DFT results

Sr2ZnGe3 in Cm by mBEEF => N(E) within ~0.2 eV of EF 0.169 states/eV per atom
O6 Pt1 Sr2 Te1 in C2/m, #12 by r²SCAN shifted to the HSE06 gap => n∞ 2.04, high-frequency dielectric constant 4.16, optical constant n at 589 nm 2.09, birefringence in the long-wavelength limit 0.086, birefringence (λ = 589 nm) 0.101, Abbe value 29
Ba2 F5 in Ibam, #72 by PBEsol => average volume per atom 16.4 Å³/atom
Bi1 O8 W1 Y2 in Cmmm, #65 by r2SCAN => lightness (L*) 48, CIELAB a* -5, CIELAB b* (+ yellow, − blue) 4, CIELAB chroma 7
ZrHfGeS6 in P3m1 by rVV10 => lowest optical-branch frequency at the BZ center (negative for an imaginary mode) 22.32 1/cm
Al5 Ir1 La1 Ni1 in Imm2, #44 by r2SCAN => La 5d PDOS at EF (states/eV/La atom) 0.40, La 4f PDOS at EF (states/eV/La atom) 0.085, Ni 3d PDOS at EF (states/eV/Ni atom) 0.26, Ir 5d PDOS at EF (states/eV/Ir atom) 0.33, Al 3p PDOS at EF (states/eV/Al atom) 0.21
Ga1 N1 Ti2 in R-3m, #166 by r2SCAN => formation energy from the elements -1.28 eV per atom
Ca1 Mg5 S6 in C2/m, #12, at 600 K by r2SCAN => a-axis lattice thermal conductivity of a single 100 nm grain 2.8 W m⁻¹ K⁻¹, lattice thermal conductivity along the b axis within a single 100 nm grain 2.6 W m⁻¹ K⁻¹, lattice thermal conductivity along the c axis within a single 100 nm grain 2.8 W m⁻¹ K⁻¹
Au1 La2 Pd3 Zn4 in P-4m2, #115 by r2SCAN => ε2^inter(0.5 eV) 81, ε2^inter(0.75 eV) 52, ε2^inter(1 eV) 37, ε2^inter(1.25 eV) 25, ε2^inter(1.5 eV) 15, ε2^inter(2 eV) 14
C₈H₆N₂O₂S₄ in P-1, #2 by r²SCAN+D3(BJ) => directionally averaged hole effective mass (harmonic mean) 0.813 m_e
UAsSe in P4/nmm by HSE06 (remark: doubtful: it includes the strain energy of another functional's geometry) => formation energy from the elements -1.43 eV per atom
YPd5Si in P4/mmm by PET-OMAD-S (machine-learned potential) => C44 54.51 GPa, Poisson's ratio νH in the Hill approximation 0.325, longitudinal sound velocity vl (polycrystalline) 4.900 km s⁻¹, vt (polycrystal) 2.498 km s⁻¹, elastic-constant Debye temperature TD 330.9 K
CsCuAmS3 in Cmcm by r²SCAN+rVV10 => magnitude of the spin contribution to the copper magnetic moment in the presence of SOC 0.21 Bohr magnetons, magnitude of the spin contribution to the americium magnetic moment in the presence of SOC 5.32 Bohr magnetons, magnitude of the spin contribution to the sulfur magnetic moment in the presence of SOC 0.15 Bohr magnetons, total spin magnetic moment with spin-orbit coupling 4.86 μB per formula unit
Ba2 Mn1 Nb1 O6 in Pnma, #62 by r²SCAN+U shifted to the HSE06 gap => photon energy at which the direct absorption coefficient reaches 1 μm⁻¹ 3.03 eV, calculated optical absorption onset relative to Eg 0.29 eV, photon energy at which the direct absorption coefficient reaches 10 μm⁻¹ 3.16 eV, absorption coefficient at 589 nm from direct transitions 0.00 per μm, limiting efficiency of a 0.5-micrometre-thick solar cell based on the direct absorption spectrum 3.8 %
K1 S2 Ti1 in R-3m, #166 by r2SCAN => DOS at EF 0.29 per eV per atom
O5 V1 Y2 in C2/c, #15, (20-1) slab, top layer O, then O by r²SCAN+U => surface formation energy 0.86 J m⁻²
Au1 Cd1 Sb1 in F-43m, #216, holes by r²SCAN+SOC (remark: The undoped crystal's own electrons and holes change the coefficient by 10 μV/K or more up to 10²¹ per cm³ at 300 K, up to 10²¹ at 600 K and up to 10²¹ at 900 K, and the second set's often at heavier doping and lower temperature too. Those values hang on the overlap, and on giving electrons and holes the same relaxation time. r2SCAN can close a real gap. HSE06 gives these bands no gap) => largest ratio of power factor to scattering time at 300 K 0.27 ×10¹⁰ W/(m K² s), largest ratio of power factor to scattering time at 600 K 0.86 ×10¹⁰ W/(m K² s), largest ratio of power factor to scattering time at 900 K 1.3 ×10¹⁰ W/(m K² s)
O8 Pb2 Ti3 in C2/m, #12 by r²SCAN+rVV10 => bulk modulus B0 95 GPa
Ag2 Ba2 Se2 Te1 in C2/m, #12 by r²SCAN+rVV10 => C11 59.5 GPa, C12 34.1 GPa, C13 27.4 GPa, C22 82.1 GPa, C23 18.6 GPa, C33 64.1 GPa
Ir2 La1 Nb1 Ti1 in I-4m2, #119 by r2SCAN => La 5d PDOS at EF (states/eV/La atom) 0.69, La 4f PDOS at EF (states/eV/La atom) 0.062, Ti 3d PDOS at EF (states/eV/Ti atom) 0.67, Nb 4d PDOS at EF (states/eV/Nb atom) 0.56, Ir 5d PDOS at EF (states/eV/Ir atom) 0.15
Cr1 Ni2 Pt3 in Cmmm, #65 by r2SCAN => chromium electric field gradient (Vzz) 1.37 ×10²¹ V/m², ηQ(Cr) 0.33, unsigned quadrupole coupling constant (QCC) of Cr 4.97 MHz, highest ν_NQR(Cr) 2.53 MHz
3R-MoSeS in R3m, Mo vacancy by r²SCAN+rVV10 with HSE06 band edges (remark: further charges may be stable) => number of unpaired electrons in the 0 charge state 0.00, number of unpaired electrons in the -1 charge state 1, number of unpaired electrons in the -2 charge state 0.00, number of unpaired electrons in the -3 charge state 1
S1 Se1 Sr3 Te1 in P2/m, #10 by PBEsol => directionally averaged hole effective mass (harmonic mean) 0.405 m_e, G_VRH 27.43 GPa, Hill-averaged Young's modulus 68.11 GPa, maximum zone-centre vibrational frequency of the computational cell 220.2 1/cm, Poisson's ratio νH in the Hill approximation 0.241, longitudinal sound velocity vl (polycrystalline) 4.225 km s⁻¹
Th3Si2 in P4/mbm by r2SCAN => silicon electric field gradient (Vzz) 2.03 ×10²¹ V/m², ηQ(Si) 0.13